lautite (CuAsS); r²SCAN; E above hull 0.0 meV atom⁻¹; cohesion energy 3.48 eV/atom; density of states at the Fermi energy 0.016 per eV per atom; γ_bare 0.12 mJ/(mol K²); volumetric mass density 4.90 g/cc; vs expt.: CuAsS (lautite, Pna21): density = 4.9 g/cm³
monazite-type calcium sulfate (CaSO4) (P2₁/c, No. 14); r²SCAN+rVV10, harmonic; r2SCAN ratio of the top to the bottom of the first phonon gap (1 if gapless) 1.11; zero-point energy EZP from r2SCAN phonons 90.3 meV atom⁻¹; phonon entropy at 298 K from r²SCAN with van der Waals corrections 114.0 J/(mol K); vs expt.: CaSO4 (insoluble form, Cmcm): standard entropy = 106.7 J/(mol K) (298 K)
Zn4OS3 (P-43m); r²SCAN; isochoric heat capacity CV at T = 50 K 43.2 J/(mol K); isochoric heat capacity CV at T = 100 K 95.2 J/(mol K); isochoric heat capacity CV at T = 200 K 154.4 J/(mol K); isochoric heat capacity CV at T = 298 K 176.0 J/(mol K); isochoric heat capacity CV at T = 600 K 193.6 J/(mol K); isochoric heat capacity CV at T = 1000 K 197.6 J/(mol K)
amorphous Si65Na22Ba13 oxide; r²SCAN+rVV10 (remark: a learned potential made the glass); vibrational entropy at 300 K 2.16 k_B per atom; ZPE 89.8 meV atom⁻¹
orthorhombic Ba1 F4 O1 Rh1 (Pbcm, No. 57); r²SCAN; E above hull 0.0 meV atom⁻¹; cohesion energy 4.66 eV/atom; density of states at the Fermi energy 0.11 per eV per atom; γ_bare 1.82 mJ/(mol K²); volumetric mass density 5.59 g/cc
monoclinic Ca2 Ge1 Pd6 (C2/m, No. 12); r²SCAN; E above hull 34 meV atom⁻¹; cohesion energy 4.29 eV/atom; density of states at the Fermi energy 0.25 per eV per atom; γ_bare 5.31 mJ/(mol K²); volumetric mass density 8.11 g/cc
tetragonal Ag2 Ba2 Ca1 (P4/mbm, No. 127); r²SCAN; E above hull 14 meV atom⁻¹; cohesion energy 2.60 eV/atom; density of states at the Fermi energy 0.65 per eV per atom; γ_bare 7.60 mJ/(mol K²); volumetric mass density 4.79 g/cc
orthorhombic Co1 Cu4 Ru3 (Amm2, No. 38); PBEsol+DMFT; electronic specific heat coefficient 27.080 mJ/(mol K²)